Computed values

| formula | space group | theory | result |
|---|---|---|---|
| Ac1 Al1 I1 | P3̄m1 | r2SCAN+rVV10 | volume of the unit cell 216.1 Å³; number of formula units Z 2; volume per atom 36.01 Å³ |
| Se4 Sn2 Te2 Ti1 | C2/m | r2SCAN+rVV10 | volume of the unit cell (Z = 2) 491.0 Å³ |
| Ba1 Ge2 Ni2 | I4/mmm | r2SCAN+rVV10 | volume of the unit cell (10 atoms) 199.3 Å³ |
| Cd1 Hg3 Se8 Zn4 | P3m1 | r2SCANh | volume of the unit cell 412.8 Å³; number of atoms in the cell 16 |
| Ga2 In1 P3 | C222₁ | GFN1-xTB (tight binding) | volume of the unit cell 561.3 Å³; number of formula units Z 4 |
| Ag2 La1 Sn2 | C2/m | r²SCAN | volume of the unit cell 491.8 Å³; number of formula units Z 4 |
| Na6SnSb | P-6m2 | GGA-PBEsol | volume of the unit cell 713.3 Å³; number of atoms in the cell 24 |
| Ga1 Pt1 Sr1 | P2₁3 | GGA-PBEsol | volume of the unit cell (12 atoms) 296.0 Å³; volume per atom 24.67 Å³ |
| Cu1 Na2 O2 Rb1 | I4/mmm | WC | volume of the unit cell 202.3 Å³; number of atoms in the cell 12 |
| B1 Cl1 Mg2 N2 | Imm2 | r²SCAN | volume of the unit cell (12 atoms) 167.9 Å³ |
| manganese molybdate (MnMoO₄) | I4₁/a | r2SCAN+U | volume of the unit cell (24 atoms) 275.3 Å³ |
| Cu3Au2Al | Cmmm | r²SCAN | volume of the unit cell (24 atoms) 336.7 Å³ |
| Rb2K3AgO2Te | Pmm2 | r²SCAN | volume of the unit cell (9 atoms) 284.6 Å³ |
| Ba2 N2 O2 U1 | I4/mmm | r²SCAN | volume of the unit cell (14 atoms) 253.0 Å³; volume per atom 18.07 Å³ |
| Li5Al3V2O10 | P1 | r2SCAN+U | volume of the unit cell 164.8 Å³; number of formula units Z 1 |
| Hg2 Mg1 N4 W1 | I4̄2m | SOGGA | volume of the unit cell (16 atoms) 234.6 Å³; volume per atom 14.66 Å³ |